Simulation summary

compound & space group & theory & result \\
\hline
La$_{2}$Pd & R-3m & N12 & unit-cell volume (hexagonal axes) 281.3 Å³; number of atoms in the cell 9 \\
Hf6NiAl2 & P-62m & r2SCAN & volume of the unit cell 175.2 Å³; number of formula units Z 1; volume per atom 19.47 Å³ \\